According to r2SCAN, La2Sc2Sn2O (lanthanum scandium tin oxide) in I4/mmm has an elastic constant C11 of 129 GPa, an elastic constant C12 of 63.6 GPa, an elastic constant C13 of 45.6 GPa, an elastic constant C33 of 115 GPa, an elastic constant C44 of 39.5 GPa and an elastic constant C66 of 86.3 GPa.
At the r2SCAN level, the Zr-Ir-Al compound ZrIr6Al5 in Cmmm shows an elastic constant C11 of 376 GPa, an elastic constant C12 of 160 GPa, an elastic constant C13 of 194 GPa, an elastic constant C22 of 380 GPa, an elastic constant C23 of 190 GPa and an elastic constant C33 of 307 GPa.
At the r2SCAN level, Mo2FeCo3 in P63/mmc shows an elastic constant C11 of 346 GPa, an elastic constant C12 of 173 GPa, an elastic constant C13 of 140 GPa, an elastic constant C33 of 402 GPa and an elastic constant C44 of 96.3 GPa.
According to r2SCAN, FeCu2GeS4 in Pmn2_1 has an elastic constant C44 of 28.4 GPa, an elastic constant C55 of 26.4 GPa and an elastic constant C66 of 30.0 GPa.
At the r2SCAN level, the Ti-Ni-Rh compound Ti3Ni2Rh in P2/m shows an elastic constant C11 of 254 GPa, an elastic constant C12 of 122 GPa, an elastic constant C13 of 153 GPa, an elastic constant C22 of 255 GPa, an elastic constant C23 of 138 GPa and an elastic constant C33 of 265 GPa.
At the r2SCAN+rVV10 level, CaMo2O11Se2 in P-1 shows an elastic constant C11 of 148 GPa, an elastic constant C12 of 21.3 GPa, an elastic constant C13 of 48.8 GPa, an elastic constant C22 of 45.5 GPa, an elastic constant C23 of 24.9 GPa and an elastic constant C33 of 89.5 GPa.
At the r2SCAN+rVV10 level, C14H13N5OZn in P-1 shows an elastic constant C45 of -0.7 GPa, an elastic constant C46 of -1.6 GPa and an elastic constant C56 of -0.1 GPa.
According to r2SCAN, MgSiAsP in Cc has an elastic constant C11 of 123 GPa, an elastic constant C12 of 43.6 GPa, an elastic constant C13 of 60.0 GPa, an elastic constant C22 of 123 GPa, an elastic constant C23 of 60.0 GPa and an elastic constant C33 of 82.4 GPa.
At the r2SCAN level, ZnSrOTe in Pnma shows an elastic constant C44 of 28.1 GPa, an elastic constant C55 of 19.3 GPa and an elastic constant C66 of 17.0 GPa.
At the r2SCAN level, Na2PdS2 (sodium palladium sulfide) in Cmc2_1 shows an elastic constant C11 of 127 GPa, an elastic constant C12 of 26.5 GPa, an elastic constant C13 of 25.1 GPa, an elastic constant C22 of 56.0 GPa, an elastic constant C23 of 34.6 GPa and an elastic constant C33 of 52.8 GPa.
At the r2SCAN level, SrRh3Ge2 (strontium rhodium germanide) in P6/mmm shows an elastic constant C11 of 229 GPa, an elastic constant C12 of 69.0 GPa, an elastic constant C13 of 110 GPa, an elastic constant C33 of 295 GPa and an elastic constant C44 of 80.9 GPa.
At the r2SCAN level, the Zr-Cu-Al compound Zr2Cu3Al in P6_3/mmc shows an elastic constant C11 of 226 GPa, an elastic constant C12 of 85.1 GPa, an elastic constant C13 of 76.7 GPa, an elastic constant C33 of 223 GPa and an elastic constant C44 of 60.3 GPa.